Crystal  Space group  Functional  Unit cell volume (Z = 2) [Å³]
thallium lithium cadmium oxide TlLiCd3O4  Cm  PBEsol  269.6
niobium selenide Nb5Se2  I4/mmm  r2SCAN+D3(BJ)  259.9